Formula  Symmetry  Case  Method  Result
MgMnV(PO4)2F2  P-1  -  r²SCAN+U  electrons per atom (filled shells, O 2p) 5.1; band centre from the valence band top (filled shells, O 2p) -4.43 eV; electrons per atom (filled shells, F 2p) 5.7; band centre from the valence band top (filled shells, F 2p) -5.75 eV
Hg5Se4Te  R3m, No. 160  +1.5% biaxial strain parallel to (0001)  Stillinger-Weber (force field)  volume 29.7 Å³ per atom
HgNi2TeO6  R3  -  r²SCAN+U  mean electron effective mass 0.30 electron masses
brannerite-type ZnV2O6  C2/m  O 1s core level  HSE06  binding energy from the valence band top 526.67 eV
MgNiW2O8  P1  -  r²SCAN+U  quadrupole coupling size (Ni) 9.09 MHz; highest NQR line (Ni) 5.16 MHz
MgZnCoF6  P-31c  (10-10) surface, ending in ZnF2 (out of ZnCoF4) over CoF2 (out of ZnCoF4) and Mg2F4  r²SCAN+U  moment within spheres of topmost atoms (Co) 2.64 μB
Fe4Pt5V  P4/mmm, No. 123  -  r2SCAN  elastic constant (C11) 429 GPa; elastic constant (C12) 83.5 GPa; elastic constant (C13) 166 GPa; elastic constant (C33) 337 GPa; elastic constant (C44) 112 GPa; elastic constant (C66) 54.3 GPa
CuF5Ru  Imm2, No. 44  -  r2SCAN  plasma frequency 1.51 eV; rms Fermi velocity 1.81 ×10⁵ m/s; resistivity times mean free path 40.1 ×10⁻¹⁶ Ω m²; lowest plasma frequency 0.73 eV; highest plasma frequency 1.99 eV; resistivity times mean free path along best axis 23.0 ×10⁻¹⁶ Ω m²